Ca5Ge5Si2 in C2/m / r2SCAN / imaginary part of the interband dielectric function at 3 eV: 14 / imaginary part of the interband dielectric function at 5 eV: 6.9
Th2CoB10 in Pbam / r2SCAN / imaginary part of the interband dielectric function at 3 eV: 11 / imaginary part of the interband dielectric function at 5 eV: 10